At the HSEsol level, Ta2ZnAl in Amm2 shows a lowest optical phonon frequency at Γ (imaginary shown as negative) of 79.58 cm-1.
At the r²SCAN with HSE06 band edges level, largely disordered Cu$_{3}$Ba deposited on a-Al$_{2}$O$_{3}$, with 4.5 O/nm² at the interface (remark: a learned potential made the glass; doubtful) shows an E$_{F}$ − E$_{v}$ at the interface of 4.887 eV.
At the DFT (r2SCAN) level, SrNbO2 in I4/mmm shows a V/N of 15.7 Å³ per atom.
According to DFT (PBEsol), Ge3C in P3m1 has a formation energy from the elements of 0.56 eV per atom.
At the TPSS level, CaPtAl3 in I4mm shows a near-Fermi-level density of states (DOS, window half-width ≈ 0.2 eV) of 0.421 states/eV per atom.
According to HISS, TiRhCuSn in F-43m has a calculated lowest direct band-gap energy E$_{dir}$ of 1.632 eV.
At the hybrid DFT (HSE06) level, a B–Ga defect pair (B$_{\mathrm{Ga}}$–Ga$_{\mathrm{i}}$) in wurtzite GaN (remark: B_Ga–Ga_i(+3) has rearranged away from the named sites) shows a metastable triple donor level (+3/+2) above E$_{v}$ of 2.61 eV and a metastable triple donor level (+3/+2) below E$_{c}$ of 0.59 eV.
At the r²SCAN+rVV10 level, tetragonal In$_{4}$As$_{3}$Se in I$\bar{4}$2m shows a shear modulus μ of 12 GPa and a tensile modulus of 32 GPa.